Simulation summary

When Bi2YNa2Cs (space group Pmc21, orthorhombic) is calculated with r²SCAN, the unit-cell volume (12 atoms) is 463.8 Å³.

When ZnK3Cl5 (space group I4/mcm, tetragonal) is calculated with GGA-PBEsol, the unit-cell volume (Z = 4) is 974.5 Å³ and the volume per atom is 27.07 Å³.

We ran r²SCAN on arsenopyrite-type RhP2 (space group P21/c) and found that its unit-cell volume is 181.3 Å³ and its number of atoms in the cell is 12.

When Ir2VW (space group P4/mmm, tetragonal) is calculated with TM (remark: doubtful: the cell isn't fully relaxed), the unit-cell volume (4 atoms) is 56.91 Å³ and the volume per atom is 14.23 Å³.

We ran r²SCAN on ordered CrTa0.5Nb0.5C2 (space group Cmmm, orthorhombic) and found that its unit-cell volume (16 atoms) is 166.2 Å³.

When Bi6AlIn5 (space group P-4m2, tetragonal) is calculated with DFT-LDA, the unit-cell volume (Z = 1) is 340.7 Å³.

We ran PBEsol+D3(BJ) on cadmium indium telluride (CdIn2Te4) (space group I4/m, tetragonal) and found that its unit-cell volume (14 atoms) is 432.5 Å³.

We ran SevenNet-l3i5 (machine-learned potential) on Ni2Pt (space group I4/mmm, tetragonal) and found that its unit-cell volume (6 atoms) is 76.31 Å³.

When ordered In0.6Ga0.4As0.4Sb0.6 (space group R3m, rhombohedral) is calculated with PET-OMAD-S (machine-learned potential), the unit-cell volume (hexagonal axes) is 893.1 Å³ and the number of atoms in the cell is 30.

When TaWCu6 (space group P4/mmm) is calculated with GGA-PBEsol, the unit-cell volume is 105.0 Å³ and the number of formula units Z is 1.

When Ti2LaKO6 (space group Amm2, orthorhombic) is calculated with RPBE, the unit-cell volume is 256.5 Å³ and the number of formula units Z is 2.

When CuRb5Se3 (space group P-62m, hexagonal) is calculated with GGA-PBE, the unit-cell volume (Z = 1) is 372.6 Å³ and the volume per atom is 41.40 Å³.